DFT results

Compound; Space group; System; Method; Remark; Result
orthorhombic NdB3O6 (neodymium metaborate); No. 60; -; DFT (r2SCAN); -; "density 3.72 g/cm³; energy above competing phases 61 meV/atom"
MgTi2O5; C2/c; at 300 K; DFT (r2SCAN); -; "median free path (heat carriers) 30 nm; median speed (heat carriers) 4.2 km/s; median lifetime (heat carriers) 5.6 ps"
rhombohedral Li8SnO6 (octalithium stannate); No. 148; -; DFT (r2SCAN); -; "gap slope with pressure 71.4 meV/GPa; calculated gap slope with log volume -7.36 eV; calculated least direct gap slope with log volume -7.19 eV; hydrostatic bulk modulus 103 GPa"
LiBiF6; R-3; at 300 K; DFT (r2SCAN); -; "cubic forces at classical thermal displacements percent of harmonic 20; four phonon percent of heat carrying phonons scattering 14; tunnelling percent of conductivity 14"
triclinic HgCd5S4Te2; No. 1; -; DFT-PBEsol; -; "shear modulus (Hill average) 15.95 GPa; Young's modulus (Hill average) 43.51 GPa; Poisson's ratio (Hill average) 0.363; longitudinal speed of sound in a polycrystal 3.600 km/s; transverse speed of sound in a polycrystal 1.667 km/s"
Lu4AsS3; I4/mmm; -; DFT (r2SCAN); -; "mean Bader charge (Lu) 1.72 e; mean Bader charge (As) -1.95 e; mean Bader charge (S) -1.65 e"
Ca2MgIn6; P6/mmm; -; DFT (r2SCAN); -; "width of hyperbolic range 0.00 eV; mean interband ε2 from 800 to 2500 nm 52"
tetragonal Rb2AsOF5(100) surface; No. 107; t_film = 11.8 Å; PBEsol+D3(BJ); doubtful: it includes the strain energy of another functional's geometry; surface energy 0.31 J/m2
orthorhombic Al8Co2Fe(001) surface; No. 71; t_film = 15.9 Å; DFT-PBEsol; not the ground state; "mean distance to the nearest neighbour 2.434 Å; distance between the film's outermost nuclei 14.46 Å; shortest distance between two atoms 2.324 Å"
orthorhombic TiNaRb2Cl6; No. 71; -; r²SCAN+U+rVV10; -; mean spins with what they induce (Ti) 1 μB
CuAlSeS; Cc; -; DFT (r2SCAN); -; static dielectric constant 8.4
orthorhombic Ca4SeTe3; No. 65; uniaxial strain ∥ [010]: +3%; DFT (r2SCAN); without LO-TO splitting; highest zone-center phonon frequency 237 cm-1
cubic Al4Sb3As; No. 215; point defect As_i, in the growth environment that most promotes this defect; r²SCAN+rVV10 with HSE06 band edges; further charges may be stable; formation energy with Fermi level in mid gap 3.23 eV
carbon substituted for nitrogen at the interface of Al0.25Ga0.75N grown on GaN(0001); -; 2.85×10¹⁴ cm⁻²; DFT (r2SCAN); -; "energy relative to the main interface site (in place of N, in the interior of GaN) 0.01 eV; energy relative to the main interface site (in place of N, in the sixth atomic layer of GaN) 0.01 eV; energy relative to the main interface site (in place of N, in the fourth atomic layer of GaN) 0.00 eV; energy relative to the main interface site (in place of N, in the second atomic layer of GaN) 0.01 eV; energy relative to the main interface site (in place of N, in the first atomic layer of Al0.25Ga0.75N) 0.08 eV; energy relative to the main interface site (in place of N, in the interior of Al0.25Ga0.75N) 0.35 eV"
monoclinic W2EuKO8; No. 15; -; r²SCAN shifted to the HSE06 gap; -; "refractive index at 589 nm (at 27° from c) 1.98; refractive index at 589 nm (at 22° from a) 2.00; refractive index at 589 nm (at 16° from b) 2.03"
orthorhombic PtNiSi; No. 62; -; DFT (r2SCAN); -; "field gradient Vzz (Ni) 0.39 ×10²¹ V/m²; field gradient's asymmetry (Ni) 0.92; quadrupole coupling size (Ni) 1.52 MHz; highest NQR line (Ni) 0.860 MHz; field gradient Vzz (Si) 0.37 ×10²¹ V/m²"